First-principles data

Task: estimate the HSE06 with spin–orbit coupling result for InAs/In0.8125Ga0.1875As0.0625P0.9375 on InP(001).
Answer: band offset CBM(second layer) − CBM(first layer) 0.496 eV, band offset VBM(first layer) − VBM(second layer) 0.503 eV, calculated band gap of the first layer 0.319 eV and calculated band gap of the second layer 1.32 eV

Q: What does DFT-r2SCAN give for Fe2NiPdN in P4/mmm?
A: The ħω_p (intraband, unscreened) is 3.38 eV, the lowest unscreened intraband plasma energy over electric-field directions is 3.17 eV, the fraction of incident sunlight absorbed by an opaque specimen is 46 %, the visible light transmittance of a 10 nm film is 27 %, the width of the hyperbolic region is 0.00 eV and the average imaginary part of the interband relative permittivity (800–2500 nm) is 32.

Task: estimate the DFT-r2SCAN result for W2Ru3Ir3 in P-6m2.
Answer: cell length a 5.478 Å and c 4.374 Å

Q: What does DFT-r2SCAN give for GaAl3As3Bi in Pmm2?
A: The softest optical mode frequency at q = 0 (negative if unstable) is 50.49 cm^-1, the mean κ_lat (T = 300 K) is 21.40 W/m-K and the mean phonon thermal conductivity κph at 300 K, excluding phonon-isotope scattering is 21.57 W/m-K.